Formula & Symmetry & Functional & Formation energy per atom [eV atom⁻¹] \\
\hline
Ag3Pd3GaO8 & C2/m & r2SCAN meta-GGA & -0.64 \\